## scheelite VScO4
r2SCAN results
volume of the conventional unit cell: 251.6 Å³
number of atoms in the cell: 24

## Hf7CN6 in R-3m
PET-OMat-S (machine-learned potential) results
conventional cell volume (hexagonal axes, 42 atoms): 495.2 Å³